Computed values

## tetragonal Sr<sub>2</sub>RhBiN (P4/mmm)
r²SCAN+rVV10 results
DOS at E<sub>F</sub> with SOC: 0.46 per eV per atom

## triclinic KSmHP<sub>3</sub>O<sub>10</sub> (P-1)
DFT (r2SCAN) results
square root of the a-axis mean-square displacement of K at 298 K: 0.137 angstrom
K rms displacement from equilibrium along b, ⟨u_b²⟩^(1/2), at 298 K: 0.225 angstrom
r.m.s. amplitude of thermal vibration of K along the c-axis at T = 298 K: 0.147 angstrom
square root of the a-axis mean-square displacement of Sm at 298 K: 0.069 angstrom
Sm rms displacement from equilibrium along b, ⟨u_b²⟩^(1/2), at 298 K: 0.081 angstrom
r.m.s. amplitude of thermal vibration of Sm along the c-axis at T = 298 K: 0.084 angstrom

## CoPt3Ni4 (P4/mmm)
EAM (force field) results
mean atomic volume: 12 A^3/atom

## cubic Ho<sub>4</sub>Sb<sub>3</sub> (I-43d)
anisotropic Eliashberg theory in r²SCAN results
Tc within anisotropic Migdal-Eliashberg theory at the r2SCAN level: 1.6 K